DFT results

crystal, space group, case, method, result
GaBe2CuSe4 (1 1 0), "I-42m, tetragonal", "Be2Se2 termination above CuGaSe2, from the bulk band edges", r2SCAN, surface electron affinity 3.51 eV
Pt2DySi2, "I4/mmm, tetragonal", -, r2SCAN, "spectral width of the hyperbolic regime 0.00 eV; mean ε2 over 800–2500 nm (interband only, no Drude term) 30"
SnNa2O3, "C2/c, monoclinic", temp. 300 K, r2SCAN, median MFP of heat-carrying phonons 28 nm; median heat-carrier speed 3.4 km/s; thermal-conductivity-weighted median phonon lifetime 7.8 ps
C14H9I, "Pnma, orthorhombic", pressurized to 1.5 GPa, DD-RSH-CAM, calculated minimum direct band gap 4.024 eV
BiPbNaO3, "P21/m, monoclinic", -, r2SCAN + spin-orbit coupling, spin splitting of the valence band 0.00 meV; VB spin-splitting coefficient α 0.00 eV Å; conduction-electron spin splitting 0.00 meV; spin-splitting coefficient α for conduction electrons 0.00 eV Å
AuRbPo, "P63/mmc, hexagonal", -, r2SCAN+rVV10, modulus of rigidity 14 GPa; Young modulus 37 GPa
Sc2GeAs, "R-3m, rhombohedral", -, r2SCAN, interband contribution to ε_2 at 0.5 eV 21; interband contribution to ε_2 at 0.75 eV 22; interband contribution to ε_2 at 1 eV 16; interband contribution to ε_2 at 1.25 eV 16; interband contribution to ε_2 at 1.5 eV 22; interband contribution to ε_2 at 2 eV 10
BiBaBO4, "P21/m, monoclinic", -, r2SCAN, one-dimensional r.m.s. amplitude of vibration of barium atoms at 0 K 0.038 Å; one-dimensional r.m.s. amplitude of vibration of bismuth atoms at 0 K 0.034 Å; one-dimensional r.m.s. amplitude of vibration of boron atoms at 0 K 0.054 Å; one-dimensional r.m.s. amplitude of vibration of oxygen atoms at 0 K 0.059 Å